Calculated properties

Task: estimate the r²SCAN+U result for a (100) slab of monoclinic SrMoSiO5 (C2/c, no. 15) (O termination above O and SrMoSiO).
Answer: E_CBM − ESS (lowest unoccupied surface state) 0.16 eV and mean of the two principal surface stresses (tension positive) 2.2 N/m